Computed values

Q: What does DFT-PBEsol give for TiCoCuAl (Pmmm)?
A: The phonon-limited resistivity at 300 K is 27.7 μΩ cm.

Task: estimate the hybrid DFT (HSE06) result for cubic V3Sc2Ag3O12 (Ia-3d, #230).
Answer: calculated least direct gap 3.79 eV

Q: What does r²SCAN+rVV10 with HSE06 band edges give for the I-42d ZnSnAs2(100)/F-43m CuI(100) heterojunction, coincidence cell 2 (remark: not checked against measurements)?
A: The valence offset (film less substrate) is 0.11 eV and the conduction offset (film less substrate) is -1.80 eV.

Q: What does DFT (r2SCAN) give for orthorhombic GaEu3O6 (Cmc21, #36)?
A: The rms displacement along one axis at 298 K (Eu) is 0.068 Å, the rms displacement along one axis at 298 K (Ga) is 0.071 Å and the rms displacement along one axis at 298 K (O) is 0.083 Å.

Q: What does r²SCAN+U give for rhombohedral Sc2MnMgO6 (R-3, #148)?
A: The volume is 10.6 Å³/atom.

Task: estimate the DFT (r2SCAN) result for orthorhombic AlZnPd6 (Cmmm, #65).
Answer: mean interband ε2 from 800 to 2500 nm 49

Task: estimate the r²SCAN+rVV10 result for monoclinic Sn3InSe6 (P21/m, #11).
Answer: plasma frequency 1.93 eV, rms Fermi velocity 5.93 ×10⁵ m/s, resistivity times mean free path 82.0 ×10⁻¹⁶ Ω m², lowest plasma frequency 0.40 eV, highest plasma frequency 3.21 eV and resistivity times mean free path along best axis 30.3 ×10⁻¹⁶ Ω m²

Task: estimate the r²SCAN with HSE06 band edges result for a N substitutional on O in rhombohedral GaIn3O6 (R-3, #148) (18f position, fractional coordinates 0.02, 0.2, 0.4, synthesis conditions most favouring the defect) (remark: further charges may be stable).
Answer: formation energy with Fermi level at valence band top (charge +3) -0.63 eV, formation energy with Fermi level at valence band top (charge +1) 1.78 eV, formation energy with Fermi level at valence band top (charge 0) 2.92 eV and formation energy with Fermi level at valence band top (charge -1) 4.96 eV